First-principles data

rhombohedral barium osmium bismuth oxide Ba$_2$OsBiO$_6$ (R$\bar{3}$) by HSE12s -> magnetization M 0.30 Bohr magnetons per atom
monoclinic Ag$_8$Cd$_4$FeSn$_3$Se$_{12}$S$_4$ (Cm) by r2SCAN+rVV10 -> magnetization M 0.13 Bohr magnetons per atom
CaScP (I4/mmm) by r2SCAN meta-GGA -> magnetization M 0.23 Bohr magnetons per atom
triclinic (As$_2$F$_2$)(AsCl$_3$)$_6$ (P$\bar{1}$) by rev-vdW-DF2 -> magnetization M 0.00 Bohr magnetons per atom
LiCo4GaO8 (P213) by r2SCAN+U -> magnetization M 0.00 Bohr magnetons per atom
LiZn3TaN4 (C2/m) by r2SCAN meta-GGA -> magnetization M 0.00 Bohr magnetons per atom
Rb6AgCl8 (R-3) by r2SCAN+rVV10 -> magnetization M 0.07 Bohr magnetons per atom
hexagonal Ce-Cd-Tl compound CeCdTl (P6$_3$/mmc) by r2SCAN meta-GGA -> magnetization M 0.00 Bohr magnetons per atom
rhombohedral barium manganese protactinium sulfide Ba$_3$MnPaS$_6$ (R$\bar{3}$c) by r2SCAN+rVV10 -> magnetization M 0.00 Bohr magnetons per atom
rhombohedral strontium vanadium fluoride SrVF$_6$ (R$\bar{3}$m), spins alternating (10-11) planes by HSE06 hybrid DFT -> magnetization M 0.00 Bohr magnetons per atom
monoclinic V-Co-Ir compound V$_4$Co$_2$Ir$_3$ (C2/m) by r2SCAN meta-GGA -> magnetization M 0.00 Bohr magnetons per atom
monoclinic cerium aluminum iodide Ce$_3$Al$_2$I$_2$ (C2/m) by r2SCAN+rVV10 -> magnetization M 0.65 Bohr magnetons per atom
rhombohedral lithium plutonium tin sulfide Li$_3$Pu$_3$SnS$_8$ (R$\bar{3}$m) by r2SCAN meta-GGA -> magnetization M 1.00 Bohr magnetons per atom
RbK3(SeS)(CO3) (P3m1) by r2SCAN meta-GGA -> magnetization M 0.00 Bohr magnetons per atom
ReCo2Si (Fm-3m), on the lattice of MnCo2Si by HSE06 hybrid DFT -> magnetization M 1.21 Bohr magnetons per atom
orthorhombic strontium cobalt indium oxide Sr$_2$CoInO$_5$ (Cmc2$_1$) by r2SCAN+U -> magnetization M 0.00 Bohr magnetons per atom
Ru2WAl (Fm-3m) by r2SCAN meta-GGA -> magnetization M 0.13 Bohr magnetons per atom
monoclinic barium lanthanum silver selenide Ba$_2$LaAg$_5$Se$_6$ (C2/m) by r2SCAN+rVV10 -> magnetization M 0.00 Bohr magnetons per atom
hexagonal niobium cobalt germanide Nb$_2$Co$_3$Ge (P6$_3$/mmc) by r2SCAN meta-GGA -> magnetization M 1.06 Bohr magnetons per atom
hexagonal potassium zirconium nitride KZr$_5$N$_6$ (P$\bar{6}$m2) by r2SCAN meta-GGA -> magnetization M 0.00 Bohr magnetons per atom
tetragonal HoWO$_4$Cl (P4/nmm) by r2SCAN meta-GGA (remark: 4f moments left out) -> magnetization M 0.00 Bohr magnetons per atom
triclinic TiSi$_2$O$_5$ (P$\bar{1}$) by r2SCAN+U -> magnetization M 0.00 Bohr magnetons per atom
monoclinic silver iron fluoride Ag$_5$Fe$_2$F$_{12}$ (C2/m) by r2SCAN+U -> magnetization M 0.00 Bohr magnetons per atom
tetragonal Mg-Mn-Co compound MgMnCo$_2$ (P4/mmm), -1.5% biaxial strain in the (001) plane by r2SCAN meta-GGA -> magnetization M 1.00 Bohr magnetons per atom
trigonal magnesium vanadium oxide Mg$_2$VO$_3$ (P$\bar{3}$m1) by r2SCAN meta-GGA -> magnetization M 0.00 Bohr magnetons per atom
rhombohedral Nb-Fe-Zn compound Nb$_2$FeZn$_3$ (R$\bar{3}$m) by DFT (PBEsol) -> magnetization M 0.00 Bohr magnetons per atom
orthorhombic nickel indium hafnium selenide NiInHfSe$_3$ (Cmcm) by r2SCAN meta-GGA -> magnetization M 0.00 Bohr magnetons per atom
NiAu2As2 (P2/m) by r2SCAN+rVV10 -> magnetization M 0.00 Bohr magnetons per atom
Na3Sc2USe6 (C2/m) by r2SCAN meta-GGA -> magnetization M 0.25 Bohr magnetons per atom
Ga2NbO5 (Cc) by r2SCAN meta-GGA -> magnetization M 0.00 Bohr magnetons per atom
monoclinic BaAs$_2$O$_6$ (C2/c) by r2SCAN+rVV10 -> magnetization M 0.00 Bohr magnetons per atom
GaAl4As5 (Imm2) by r2SCAN meta-GGA -> magnetization M 0.00 Bohr magnetons per atom